{"formula": "a-S0.68Ge0.32", "xc": "r2SCAN+rVV10", "remark": "a learned potential made the glass", "vibrational entropy at 300 K [k_B per atom]": 3.67, "zero-point vibrational energy [meV atom⁻¹]": 43.2}
{"formula": "LaTiNi2", "sg": "Amm2", "case": "lattice parameters set to LaScNi2 values", "xc": "PBEsol+DMFT", "Sommerfeld constant [mJ/(mol K²)]": 12.792}
{"formula": "Ag4In3Sn2", "sg": "C2/m", "xc": "r2SCAN", "hull distance [meV atom⁻¹]": 112, "E_coh [eV atom⁻¹]": 2.73, "density of states at the Fermi level [per eV per atom]": 0.35, "band-structure Sommerfeld coefficient γ_band [mJ/(mol K²)]": 7.47, "mass density [g/cm³]": 8.09, "formation energy per atom including spin-orbit coupling [eV atom⁻¹]": 0.067}
{"formula": "SnSbP", "sg": "Cm", "xc": "r2SCAN+rVV10", "hull distance [meV atom⁻¹]": 98, "E_coh [eV atom⁻¹]": 3.21, "density of states at the Fermi level [per eV per atom]": 0.20, "band-structure Sommerfeld coefficient γ_band [mJ/(mol K²)]": 1.44, "mass density [g/cm³]": 5.60, "formation energy per atom including spin-orbit coupling [eV atom⁻¹]": 0.059}
{"formula": "BiRh2Te3", "sg": "P-3m1", "xc": "r2SCAN+rVV10", "hull distance [meV atom⁻¹]": 61, "E_coh [eV atom⁻¹]": 4.01, "density of states at the Fermi level [per eV per atom]": 0.19, "band-structure Sommerfeld coefficient γ_band [mJ/(mol K²)]": 2.70, "mass density [g/cm³]": 9.02, "formation energy per atom including spin-orbit coupling [eV atom⁻¹]": -0.382}
{"formula": "MgMn3Fe3P4", "sg": "P-6m2", "xc": "r2SCAN", "hull distance [meV atom⁻¹]": 134, "E_coh [eV atom⁻¹]": 3.98, "density of states at the Fermi level [per eV per atom]": 0.41, "band-structure Sommerfeld coefficient γ_band [mJ/(mol K²)]": 10.6, "mass density [g/cm³]": 5.71}
{"formula": "LiZn3", "sg": "Pnma", "xc": "r2SCAN, quasi-harmonic to first order, at constant pressure, with the electrons' part, if any", "C_P (r²SCAN, T = 300 K) [J/(mol K)]": 97.6}
{"formula": "La5Ni2Ge", "sg": "I4/mcm", "xc": "r2SCAN", "hull distance [meV atom⁻¹]": 34, "E_coh [eV atom⁻¹]": 4.51, "density of states at the Fermi level [per eV per atom]": 0.72, "band-structure Sommerfeld coefficient γ_band [mJ/(mol K²)]": 13.60, "mass density [g/cm³]": 6.89}
{"formula": "Sr3Cu4Al4", "sg": "I-43m", "xc": "r2SCAN", "hull distance [meV atom⁻¹]": 78, "E_coh [eV atom⁻¹]": 3.42, "density of states at the Fermi level [per eV per atom]": 0.97, "band-structure Sommerfeld coefficient γ_band [mJ/(mol K²)]": 25.3, "mass density [g/cm³]": 4.36}
{"formula": "EuPdSi", "sg": "P213", "xc": "r2SCAN", "hull distance [meV atom⁻¹]": 0.0, "E_coh [eV atom⁻¹]": 4.50, "density of states at the Fermi level [per eV per atom]": 0.48, "band-structure Sommerfeld coefficient γ_band [mJ/(mol K²)]": 3.36, "mass density [g/cm³]": 7.17}
{"formula": "MgZnTe2", "sg": "P3m1", "xc": "r2SCAN+rVV10", "vibrational contribution to the entropy at 50 K [J/(mol K)]": 27.6, "vibrational contribution to the entropy at 100 K [J/(mol K)]": 66.0, "vibrational contribution to the entropy at 200 K [J/(mol K)]": 122.0, "vibrational contribution to the entropy at 298 K [J/(mol K)]": 158.8, "vibrational contribution to the entropy at 600 K [J/(mol K)]": 226.4, "vibrational contribution to the entropy at 1000 K [J/(mol K)]": 277.2}
{"formula": "Zr3TiIn2", "sg": "Cmmm", "xc": "r2SCAN", "hull distance [meV atom⁻¹]": 44, "E_coh [eV atom⁻¹]": 4.71, "density of states at the Fermi level [per eV per atom]": 0.76, "band-structure Sommerfeld coefficient γ_band [mJ/(mol K²)]": 10.74, "mass density [g/cm³]": 7.09}